Compound	Symmetry	Method	Magnetic moment [μB/formula unit]
BaSr2Ge3O9	P-1	DFT-HSE06	0.00